According to r²SCAN+rVV10 shifted to the HSE06 gap, Ca2ZnSb2 in P21/c has a refractive index at long wavelengths of 3.39, an electronic permittivity of 11.5, a refractive index at 589 nm of 4.47, a birefringence at long wavelengths of 0.089, a birefringence at 589 nm of 0.477 and an onset of direct absorption at 1 per μm of 1.58 eV.

At the r²SCAN level, Ti₃TaCd₂C₂ in P3m1 shows an elastic constant C33 of 225.3 GPa, an elastic constant C44 of 57.04 GPa, a Poisson's ratio (Hill average) of 0.252, a longitudinal speed of sound in a polycrystal of 5.429 km/s, a transverse speed of sound in a polycrystal of 3.127 km/s and an elastic Debye temperature of 418.8 K.

At the r²SCAN+rVV10 level, the 121Sb Mössbauer resonance in ScZrSb₂ in R3̄m shows an isomer shift against InSb (Sb) of 1.51 mm/s, a quadrupole coupling (Sb) of 0.24 mm/s, a field gradient Vzz (Sb) of -0.55 ×10²¹ V/m² and a field gradient's asymmetry (Sb) of 0.00.

According to LDA, Pd4Cu3 in R3 has a density of states within about 0.2 eV of the Fermi level of 0.828 states/eV per atom.

According to r²SCAN+rVV10, TiF₄ in P2₁/c has an elastic constant (C11) of 35.6 GPa, an elastic constant (C12) of 15.5 GPa, an elastic constant (C13) of 11.2 GPa, an elastic constant (C22) of 77.4 GPa, an elastic constant (C23) of 22.9 GPa and an elastic constant (C33) of 73.7 GPa.

According to r²SCAN, Au3NiSn3 in R-3 has a density of states within about 0.4 eV of the Fermi level of 0.438 states/eV per atom.

According to HSE06, Co₂PtPdSi₂ in P4mm (uniaxially strained by +0.75% along [110]) has a lowest optical phonon at the zone centre (negative if imaginary) of 102.4 cm⁻¹.

At the r²SCAN+U level, Mg30CoSnO32 in P4/mmm shows a mean Bader charge (Mg) of 1.74 e, a mean Bader charge (Co) of 1.30 e, a mean Bader charge (Sn) of 1.38 e and a mean Bader charge (O) of -1.72 e.

According to r²SCAN, Ba₃Sr₂Ca₇ in P2/m has an energy above hull of 85 meV/atom, a cohesive energy of 1.95 eV/atom and a density of 2.33 g/cm³.

According to r²SCAN+U, NaFe(SeO₄)₂ in C2/m has a distance to the next valence band of its spin of 0.11 eV.

According to r²SCAN+U shifted to the HSE06 gap, MgCoFe₂Ti₃(PO₄)₆ in P1 has a refractive index at 589 nm (at 33° from b) of 1.63, a refractive index at 589 nm (at 48° from a) of 1.76 and a refractive index at 589 nm (at 57° from c) of 1.78.

At the r²SCAN level, Mg₂Ir₃Sb in P3̄m1 shows a volume of 15.4 Å³ per atom.

At the HSE06 level, BaHg2P2 in P-3m1 shows a density of states within about 0.2 eV of the Fermi level of 0.031 states/eV per atom.

According to r²SCAN+U, AcCr₄Am₃O₁₂ in Pm has a calculated least direct gap of 0.37 eV and a calculated band gap with spin-orbit coupling of 0.24 eV.

According to r²SCAN+rVV10, LaGaSe₃ in C2/m has an electrons per atom (filled shells, La 5d) of 1.7, an electrons per atom (filled shells, La 4f) of 0.2, a band centre from the valence band top (filled shells, La 4f) of -1.44 eV, an electrons per atom (filled shells, Ga 4s) of 1.0, a band centre from the valence band top (filled shells, Ga 4s) of -7.31 eV and an electrons per atom (filled shells, Ga 4p) of 1.7.

At the r²SCAN level, NiPt in R3̄m shows a plasma frequency of 6.96 eV, a rms Fermi velocity of 6.38 ×10⁵ m/s, a resistivity times mean free path of 7.45 ×10⁻¹⁶ Ω m², a lowest plasma frequency of 4.86 eV, a highest plasma frequency of 7.81 eV and a resistivity times mean free path along best axis of 6.25 ×10⁻¹⁶ Ω m².